gray antimony (Sb): calculated and measured properties

Transverse speed of sound: calculated: r²SCAN+D3 2.1 km/s; PET-MAD-S 1.6 (machine-learned potential) 1.842 km/s; optB86b-vdW 2.05 km/s; vdW-DF2 1.45 km/s; revPBE+D3 2.26 km/s; r²SCAN 1.96 km/s; GGA-PBEsol 2.08 km/s; PBE+D3 2.18 km/s; rVV10 1.92 km/s; OFR2 2.07 km/s; LDA 2.18 km/s; GGA-PBE 1.93 km/s; PET-OMat-S (machine-learned potential) 1.764 km/s; AM05 2.09 km/s | experiment: 1.73 km/s (293 K)
C12: calculated: LDA 27 GPa; r²SCAN+D4 25.4 GPa; AM05 23.5 GPa; r²SCAN+rVV10 25.8 GPa; r²SCAN 25.2 GPa; optB86b-vdW 23 GPa; PET-OMat-S (machine-learned potential) 29.89 GPa; PBE0 30.1 GPa; revPBE 21.9 GPa; GGA-PBEsol 27.59 GPa; BEEF-vdW 21.8 GPa; PBE+D3 24.1 GPa; optB88-vdW 22.6 GPa; GGA-PBE 23.6 GPa | experiment: 30.9 GPa (single crystal, 298 K)
Heat capacity at 300 K: calculated: PET-OMAD-S (machine-learned potential) 24.62 J/(K mol Sb); r²SCAN+rVV10, quasi-harmonic to first order, at constant pressure, with the electrons' part, if any 24.7 J/(K mol Sb); GGA-PBEsol 24.79 J/(K mol Sb); r²SCAN+rVV10 24.7 J/(K mol Sb) | experiment: 25.6 J/(mol K) (heat capacity, mean specific heat)